First-principles data

[r2SCAN + spin-orbit coupling] BPbSc3 (space group Pm-3m) (remark: The undoped crystal's own electrons and holes change the coefficient by 10 μV/K or more up to 10²¹ per cm³ at 300 K, up to 10²¹ at 600 K and up to 10²¹ at 900 K, and the second set's often at heavier doping and lower temperature too. Those values hang on the overlap, and on giving electrons and holes the same relaxation time. r2SCAN can close a real gap. HSE06 gives these bands no gap): σ/τ at zero doping and T = 300 K = 35 ×10¹⁸ per Ω m s, σ/τ at zero doping and T = 600 K = 41 ×10¹⁸ per Ω m s, σ/τ at zero doping and T = 900 K = 49 ×10¹⁸ per Ω m s